{"compound": "Ni₃Sr₂P₄", "space_group": "P4̄m2, #115", "method": "PET-OMat-S (machine-learned potential)", "lowest q = 0 optical phonon frequency ν_opt (minus sign if imaginary) [cm-1]": 99.76}
{"compound": "MgCuCaSi₂", "space_group": "I4̄m2, #119", "system": "in the CaAgMgSi₂ lattice", "method": "DFT-r2SCAN", "lowest q = 0 optical phonon frequency ν_opt (minus sign if imaginary) [cm-1]": 100.8}
{"compound": "ordered PbZn₁.₅Cd₀.₅O₃", "space_group": "C2, #5", "method": "HISS+SOC", "lowest q = 0 optical phonon frequency ν_opt (minus sign if imaginary) [cm-1]": -206.0}
{"compound": "ZnAu₂Sr", "space_group": "R3̄m, #166", "method": "vdW-DF-cx", "lowest q = 0 optical phonon frequency ν_opt (minus sign if imaginary) [cm-1]": 79.73}
{"compound": "scheelite-type scandium vanadate", "space_group": "I4₁/a, #88", "method": "HSEsol", "lowest q = 0 optical phonon frequency ν_opt (minus sign if imaginary) [cm-1]": 187.5}
{"compound": "CuPdCo", "space_group": "Imm2, #44", "method": "MACE-MPA-0 (machine-learned potential)", "lowest q = 0 optical phonon frequency ν_opt (minus sign if imaginary) [cm-1]": 127.8}
{"compound": "In₂Ni₄Au₃", "space_group": "C2/m, #12", "method": "DFT-r2SCAN", "lowest q = 0 optical phonon frequency ν_opt (minus sign if imaginary) [cm-1]": 52.72}
{"compound": "PdZnLa₂O₆", "space_group": "R3̄, #148", "method": "DFT-PBEsol", "lowest q = 0 optical phonon frequency ν_opt (minus sign if imaginary) [cm-1]": 38.35}
{"compound": "ordered Cd₀.₈Zn₀.₂Se₀.₄Te₀.₆", "space_group": "Imm2, #44", "method": "DFT-r2SCAN", "lowest q = 0 optical phonon frequency ν_opt (minus sign if imaginary) [cm-1]": 30.13}
{"compound": "CdCu₂SiS₂Te₂", "space_group": "Fmm2, #42", "system": "pressurized to 2 GPa", "method": "DFT-PBEsol", "lowest q = 0 optical phonon frequency ν_opt (minus sign if imaginary) [cm-1]": 33.75}
{"compound": "PtMo", "space_group": "Pmma, #51", "system": "+1% uniaxial strain parallel to [001]", "method": "PET-MAD-S 1.6 (machine-learned potential)", "lowest q = 0 optical phonon frequency ν_opt (minus sign if imaginary) [cm-1]": 88.96}
{"compound": "Al₂MgPt₉", "space_group": "P3̄m1, #164", "method": "DFT-r2SCAN", "lowest q = 0 optical phonon frequency ν_opt (minus sign if imaginary) [cm-1]": 32.18}